crystal & symmetry & functional & result \\
\hline
LiEuIrH$_6$ & F-43m & r2SCAN meta-GGA & calculated band gap 0.1 eV \\
Nb$_2$Co & I4/mcm & r2SCAN meta-GGA & G-modulus 67 GPa; tensile modulus 182 GPa \\